compound & space group & theory & remark & result \\
\hline
CdInSbTe & R3m, rhombohedral & HSE06 + SOC & - & intrinsic Seebeck coefficient at 300 K with DOS scattering -920 μV K⁻¹; intrinsic Seebeck coefficient at 600 K with DOS scattering -468 μV K⁻¹; intrinsic Seebeck coefficient at 900 K with DOS scattering -308 μV K⁻¹ \\
MgGaN & P4/nmm, tetragonal & r2SCAN + SOC & The undoped crystal's own electrons and holes change the coefficient by 10 μV/K or more up to 10²¹ per cm³ at 300 K, up to 10²¹ at 600 K and up to 10²¹ at 900 K, and the second set's often at heavier doping and lower temperature too. Those values, of which some even have their sign reversed, hang on the overlap, and on giving electrons and holes the same relaxation time. r2SCAN can close a real gap & intrinsic Seebeck coefficient at 300 K with DOS scattering -3 μV K⁻¹; intrinsic Seebeck coefficient at 600 K with DOS scattering -5 μV K⁻¹; intrinsic Seebeck coefficient at 900 K with DOS scattering -8 μV K⁻¹ \\
SrCaSn$_{2}$Te$_{4}$ & P2/m, monoclinic & r2SCAN + SOC & - & intrinsic Seebeck coefficient at 600 K with DOS scattering 226 μV K⁻¹; intrinsic Seebeck coefficient at 900 K with DOS scattering 191 μV K⁻¹ \\
ThCuPO & P4/nmm, tetragonal & r2SCAN + SOC & The undoped crystal's own electrons and holes change the coefficient by 10 μV/K or more up to 10²⁰ per cm³ at 300 K, up to 10²⁰ at 600 K and up to 10²⁰ at 900 K, and the second set's often at heavier doping and lower temperature too. Those values, of which some even have their sign reversed, hang on the overlap, and on giving electrons and holes the same relaxation time. r2SCAN can close a real gap & intrinsic Seebeck coefficient at 300 K with DOS scattering -5 μV K⁻¹; intrinsic Seebeck coefficient at 600 K with DOS scattering -19 μV K⁻¹; intrinsic Seebeck coefficient at 900 K with DOS scattering -26 μV K⁻¹ \\
γ-GeSe & P63mc & r2SCAN + SOC & The undoped crystal's own electrons and holes change the coefficient by 10 μV/K or more up to 10¹⁹ per cm³ at 300 K, up to 10²⁰ at 600 K and up to 10²⁰ at 900 K, and the second set's often at heavier doping and lower temperature too. Those values, of which some even have their sign reversed, hang on the gap, and on giving electrons and holes the same relaxation time. r2SCAN usually makes a gap too narrow. HSE06 gives these bands a gap of 0.21 eV & intrinsic Seebeck coefficient at 600 K with DOS scattering 57 μV K⁻¹; intrinsic Seebeck coefficient at 900 K with DOS scattering 63 μV K⁻¹ \\
Cu$_{2}$HgGeSeS$_{3}$ & Cm, monoclinic & HSE06 + SOC & - & intrinsic Seebeck coefficient at 600 K with DOS scattering -784 μV K⁻¹; intrinsic Seebeck coefficient at 900 K with DOS scattering -514 μV K⁻¹ \\
WMo$_{2}$Te$_{6}$ & P3m1, trigonal & HSE06 + SOC & - & intrinsic Seebeck coefficient at 600 K with DOS scattering 671 μV K⁻¹; intrinsic Seebeck coefficient at 900 K with DOS scattering 451 μV K⁻¹ \\
kesterite-type Cu$_{2}$ZnSnS$_{4}$ & - & HSE06 + SOC & - & intrinsic Seebeck coefficient at 900 K with DOS scattering -718 μV K⁻¹ \\
AgNbO(SeO$_{3}$)$_{2}$ & Cmcm, orthorhombic & r2SCAN + SOC & The holes are so heavy that they may hop rather than move in bands, which the calculation assumes & intrinsic Seebeck coefficient at 900 K with DOS scattering -958 μV K⁻¹ \\
Ba$_{2}$ZnAsN & P2$_{1}$/m, monoclinic & r2SCAN + SOC & The undoped crystal's own electrons and holes change the coefficient by 10 μV/K or more up to 10¹⁸ per cm³ at 900 K, and the second set's often at heavier doping and lower temperature too. Those values hang on the gap, and on giving electrons and holes the same relaxation time. r2SCAN usually makes a gap too narrow. HSE06 gives these bands a gap of 1.31 eV & intrinsic Seebeck coefficient at 600 K with DOS scattering 595 μV K⁻¹; intrinsic Seebeck coefficient at 900 K with DOS scattering 412 μV K⁻¹ \\
Zr$_{2}$Ni$_{2}$InSb & I$\bar{4}$2d, tetragonal & HSE06 + SOC & - & intrinsic Seebeck coefficient at 300 K with DOS scattering -888 μV K⁻¹; intrinsic Seebeck coefficient at 600 K with DOS scattering -476 μV K⁻¹; intrinsic Seebeck coefficient at 900 K with DOS scattering -344 μV K⁻¹ \\
BiZnO$_{2}$F & P4mm, tetragonal & r2SCAN + SOC & - & intrinsic Seebeck coefficient at 900 K with DOS scattering -725 μV K⁻¹ \\